Crystal; Symmetry; Theory; E_hull [meV/atom]; Cohesive energy (E_coh) [eV atom⁻¹]; D(E_F) [per eV per atom]; Unrenormalised electronic heat capacity coefficient [mJ/(mol K²)]; Mass per unit volume [g/cm3]
monoclinic yttrium scandium zirconium arsenide YSc₂ZrAs₄; P2/m, no. 10; r2SCAN; 20; 5.24; 0.23; 4.32; 5.54
cubic Ce₃Ga intermetallic; Pm-3m, no. 221; r2SCAN; 3; 4.02; 1.59; 15.00; 7.84